First-principles data

GGA-PBE run on GaAlS3 [R32] finished: cell volume V (hexagonal axes, Z = 6) = 543.8 Å³
PET-OMat-S (machine-learned potential) run on Y4SeSTe4 [Imm2] finished: unit cell volume = 703.0 Å³, number of atoms in the cell = 20
GGA-PBEsol run on monoclinic Pb3 Se2 Te1 [C2/c, #15] finished: conventional cell volume = 721.4 Å³, number of formula units Z = 4, volume per atom = 30.06 Å³
r²SCAN run on HfAuGa [F-43m] finished: unit cell volume (Z = 4) = 241.2 Å³
HSE06 run on NiAs-type titanium(II) sulfide finished: volume of the conventional unit cell = 57.64 Å³, number of atoms in the cell = 4
r²SCAN run on MgZn2Se3 [P3m1] finished: unit cell volume (Z = 1) = 143.3 Å³, volume per atom = 23.88 Å³
GFN1-xTB (tight binding) run on monoclinic Mo1 Ru6 [C2/m, #12] finished: unit-cell volume (Z = 2) = 208.2 Å³
GGA-PBEsol run on rhombohedral Al3 Co1 Cu3 [R3m, #160] finished: unit cell volume (hexagonal axes, 21 atoms) = 264.6 Å³, volume per atom = 12.60 Å³
GGA-PBE run on tetragonal Bi1 Ga3 N2 [I4̄m2, #119] finished: unit-cell volume (Z = 2) = 211.1 Å³
r²SCAN run on Ac2O2(CN2) [Cmce] finished: unit cell volume (Z = 4) = 457.5 Å³
r2SCAN+rVV10 run on rhombohedral K3 Pa1 S8 Y3 [R3̄m, #166] finished: conventional cell volume (hexagonal axes, Z = 3) = 1233 Å³
MACE-MPA-0 (machine-learned potential) run on orthorhombic Nb1 Ni2 Ta3 [Amm2, #38] finished: unit cell volume = 188.0 Å³, number of formula units Z = 2
r²SCAN run on monoclinic O4 Zn2 Zr1 [C2/m, #12] finished: unit cell volume (Z = 2) = 180.3 Å³, volume per atom = 12.88 Å³
PET-OMat-S (machine-learned potential) run on orthorhombic vanadium digermanide [Fddd, #70] finished: unit cell volume (Z = 8) = 358.0 Å³, volume per atom = 14.92 Å³
GGA-PBEsol run on Au2InGa2 [P63/mmc] finished: unit cell volume = 199.2 Å³, number of atoms in the cell = 10
r2SCAN+rVV10 run on orthorhombic As3 Ba3 Nb1 Se1 [Pnma, #62] finished: cell volume V (32 atoms) = 1016 Å³, volume per atom = 31.75 Å³
PET-OMat-S (machine-learned potential) run on rhombohedral Bi3 Pd2 Ru1 [R3̄c, #167] finished: volume of the unit cell (hexagonal axes, Z = 6) = 807.2 Å³
r²SCAN run on Cu2Be11Te12 [P3m1] finished: unit cell volume (Z = 1) = 556.5 Å³, volume per atom = 22.26 Å³
PET-OMat-S+D3(BJ) (machine-learned potential) run on monoclinic silver(I) carbonate [P2₁/m, #11] finished: volume of the conventional unit cell = 150.7 Å³, number of atoms in the cell = 12, volume per atom = 12.56 Å³
r²SCAN run on Pt2GeSn [Pmma] finished: cell volume V = 150.8 Å³, number of formula units Z = 2
r²SCAN run on hexagonal Hg1 Pb1 Sr1 [P6₃mc, #186] finished: unit cell volume (Z = 2) = 183.1 Å³
GGA-PBE run on tetragonal Ge3 Ru2 [I4/mmm, #139] finished: unit cell volume = 149.1 Å³, number of atoms in the cell = 10
PBEsol+D3 run on RbCl [Pm-3m] finished: conventional cell volume = 57.68 Å³, number of atoms in the cell = 2
r²SCAN run on hexagonal Ba1 Bi1 Pt1 [P6̄m2, #187] finished: unit cell volume (3 atoms) = 94.17 Å³